DFT results

crystal & space group & theory & result \\
\hline
ThSi2-type YSi2 & - & r2SCAN meta-GGA & unit cell volume 229.9 Å³; number of formula units Z 4; volume per atom 19.16 Å³ \\
La3Ge2S8Cl & C2/c & r2SCAN meta-GGA & unit cell volume 1389 Å³; number of atoms in the cell 56 \\
AuSBr & P2_1/c & r2SCAN+rVV10 & volume of the unit cell (12 atoms) 296.6 Å³; volume per atom 24.72 Å³ \\
Ti2Br5Cl & Amm2 & HSE06+D3(BJ) & conventional cell volume 419.8 Å³; number of formula units Z 2 \\
Ni-Ga-Al compound Ni6GaAl & P4/mmm & r2SCAN meta-GGA & unit cell volume 88.16 Å³; number of formula units Z 1 \\
CsRb3P2Br10 & Pmm2 & r2SCAN meta-GGA & unit-cell volume (16 atoms) 587.7 Å³ \\
Cu-In compound Cu3In2 & P-3m1 & PET-OMAD-S (machine-learned potential) & unit-cell volume (5 atoms) 81.77 Å³ \\
Ga5Al2SbAs6 & R3m & HISS+SOC & cell volume V (hexagonal axes) 978.6 Å³; number of atoms in the cell 42 \\
ScRhGa & Pnma & HSE06 hybrid DFT & volume of the unit cell 203.5 Å³; number of formula units Z 4 \\
barium platinum chloride BaPtCl6 & F-43m & r2SCAN meta-GGA & conventional cell volume (32 atoms) 896.3 Å³ \\
TiSSe & P3m1 & PBE+D3(BJ) & unit-cell volume 173.0 Å³; number of atoms in the cell 9; volume per atom 19.22 Å³ \\
HgCd2S2Te & P3m1 & SG4 & volume of the unit cell 334.6 Å³; number of atoms in the cell 12 \\